MoW4Ge3 (I4/mcm); r²SCAN+SOC; unit cell volume (Z = 4): 481.5 Å³
TiHfMgBaO6 (Pmmm); SevenNet-l3i5 (machine-learned potential); cell volume: 132.0 Å³; number of atoms in the cell: 10